[PBEsol] intermetallic Re3Ni (Pm-3m, #221): formation energy per atom = 0.01 eV/atom
[WC] intermetallic Lu2WMo (P4mm, #99): formation energy per atom = 0.14 eV/atom